With r²SCAN+rVV10 shifted to the HSE06 gap, we obtain for NpAgRbTe3 (space group Cmcm) a RI (long-wavelength limit) of 2.83, an optical dielectric constant of 8.00, a real part of the complex refractive index at 589 nm of 2.92, a birefringence in the long-wavelength limit of 0.397, a Δn(589 nm) of 0.531 and a photon energy hν at the 1 per micron onset of direct absorption of 1.56 eV.
Calculations on MnPS4 (space group P-1) with r²SCAN+rVV10 yield a V/N of 21 Å³ per atom.
Calculations on Rb15GaBF4Br12Cl3 (space group R3m) with HSE yield a calculated direct gap Eg^dir of 4.98 eV and a calculated band gap in the presence of spin-orbit coupling of 4.86 eV.
Calculations on the AlGaAs2 (001)/YAu interface with r²SCAN with HSE06 band edges (remark: this method failed its lab check) yield a Schottky barrier height for electrons of 0.21 eV and a Schottky barrier height for holes of 1.53 eV.
Calculations on Mn10NiN8 (space group C2/m) with HSE yield a calculated band gap of 0.0 eV.
With r²SCAN + spin-orbit coupling, we obtain for CH3O3 (space group P21/c) a spin-orbit-induced spin splitting in the valence band of 0.00 meV, a valence-band linear Rashba/Dresselhaus spin-splitting coefficient of 0.00 eV Å, a SOC-induced conduction-band spin splitting of 0.00 meV and a spin-splitting coefficient αCB of 0.00 eV Å.
Calculations on CuKSe4 (space group P213) with r²SCAN yield a bulk modulus K of 12 GPa.
Calculations on ZnCu4Ni (space group C2/m) with r²SCAN yield an EFG Vzz (Ni) of 1.41 ×10²¹ V/m², an EFG asymmetry (Ni) of 0.63, a magnitude of the Ni quadrupole coupling constant of 5.52 MHz, a highest NQR transition frequency for Ni of 2.94 MHz, an EFG Vzz (Zn) of -1.99 ×10²¹ V/m² and an EFG asymmetry (Zn) of 0.01.
Calculations on Ir4YB4 (space group P42/n) with HSE06 + spin-orbit coupling yield a Seebeck coefficient S (undoped, DOS scattering, 300 K) of -6 μV/K, a Seebeck coefficient S (undoped, DOS scattering, 600 K) of -3 μV/K and a Seebeck coefficient S (undoped, DOS scattering, 900 K) of 0 μV/K.
Calculations on SrBaNF (space group R3m) with r²SCAN (remark: signs depend on the cell's orientation) yield a second-order NLO tensor element d22 of -48.6 pm/V, a second-order NLO tensor element d31 of -27.3 pm/V and a second-order NLO tensor element d33 of -2.11 pm/V.
Calculations on Mg2CuK3Cl9 (space group C2/m) with r²SCAN yield a me* along b of 2.0 m_0, a CB effective mass me* at 12° from the a* direction of 9.7 m_0 and an electron effective mass at 12° from the c axis of 16 m_0.
With r²SCAN, we obtain for WSc3B7 (space group Cmcm) an average QTAIM atomic volume of Sc of 9.9 Å^3, an average QTAIM atomic volume of W of 13.1 Å^3 and an average QTAIM atomic volume of B of 10.3 Å^3.
Calculations on GaInSb2 (space group I-42d) with Meep, on r²SCAN with the gap of HSE06 yield a wire-grid polarizer extinction ratio at 365 nm of 37.9 dB and a WGP transmittance at 365 nm of 61 %.
With SevenNet-l3i5 (machine-learned potential), we obtain for SrZnO2 (strontium zincate) (space group R-3m) a lowest Γ-point phonon frequency excluding acoustic modes (imaginary reported as negative) of 112.8 cm⁻¹.
Calculations on HfNi5Pt6 (space group Cmmm) with r²SCAN + spin-orbit coupling yield a magnetocrystalline anisotropy coefficient of 3.11 MJ/m³, a magnetocrystalline anisotropy energy of 0.64 meV per magnetic atom, a μ₀H_K of 21 T, a magnetic hardness parameter √(K/(μ₀M_s²)) of 5.40, a theoretical maximum energy product of 27 kJ/m³ and a magnetization due to electron spin of 0.37 T.
With r²SCAN, we obtain for BiLa3O4Se3 (space group Amm2) (remark: elastically unstable) an elastic stiffness constant C11 of 142 GPa, an elastic stiffness constant C12 of 49.4 GPa, an elastic stiffness constant C13 of 47.0 GPa, an elastic stiffness constant C22 of 167 GPa, an elastic stiffness constant C23 of 62.2 GPa and an elastic stiffness constant C33 of 119 GPa.
Calculations on TaNbCrFe (space group F-43m) with r²SCAN yield an absorptive part of the interband relative permittivity at 0.5 eV of 63, an absorptive part of the interband relative permittivity at 0.75 eV of 60, an absorptive part of the interband relative permittivity at 1 eV of 53, an absorptive part of the interband relative permittivity at 1.25 eV of 37, an absorptive part of the interband relative permittivity at 1.5 eV of 37 and an absorptive part of the interband relative permittivity at 2 eV of 44.
With r²SCAN, we obtain for K2Mg(SeO3)2 (space group R-3m) an average self-force constant of K of 40 N/m, an average self-force constant of Mg of 138 N/m, an average self-force constant of Se of 603 N/m and an average self-force constant of O of 223 N/m.
With r²SCAN, we obtain for AuZrSc (space group Pnma) an EFG Vzz (Sc) of -1.88 ×10²¹ V/m², an EFG asymmetry (Sc) of 0.15, a magnitude of the Sc quadrupole coupling constant of 10.0 MHz, a highest NQR transition frequency for Sc of 2.14 MHz, an EFG Vzz (Zr) of 5.28 ×10²¹ V/m² and an EFG asymmetry (Zr) of 0.01.
With r²SCAN, we obtain for PdIrLaSb2 (space group P4/nmm) a V/N of 22 Å³ per atom.
With r²SCAN shifted to the HSE06 gap, we obtain for Sn2O4C (space group P212121) a RI (long-wavelength limit) of 2.01, an optical dielectric constant of 4.03, a real part of the complex refractive index at 589 nm of 2.08, a birefringence in the long-wavelength limit of 0.139, a Δn(589 nm) of 0.161 and an Abbe coefficient of 18.
Calculations on Ta5S8 (space group P63/mmc) with r²SCAN yield a phonon contribution to the Helmholtz free energy (T = 50 K) of 46 meV/atom, a phonon contribution to the Helmholtz free energy (T = 100 K) of 44 meV/atom, a phonon contribution to the Helmholtz free energy (T = 200 K) of 32 meV/atom, a phonon contribution to the Helmholtz free energy (T = 298 K) of 10 meV/atom, a phonon contribution to the Helmholtz free energy (T = 600 K) of -97 meV/atom and a phonon contribution to the Helmholtz free energy (T = 1000 K) of -296 meV/atom.
Calculations on SnPdTi (space group P63/mmc) with r²SCAN yield an absolute value of the spin moment μS at the Ti site (SOC included) of 0.97 Bohr magnetons.
With HSE06 + spin-orbit coupling, we obtain for hole carriers in ScAgBaSe2S (space group Cmcm) a (S²σ/τ)_max at room temperature of 4.3 ×10¹⁰ W/(m K² s), a (S²σ/τ)_max at T = 600 K of 14 ×10¹⁰ W/(m K² s) and a (S²σ/τ)_max at T = 900 K of 26 ×10¹⁰ W/(m K² s).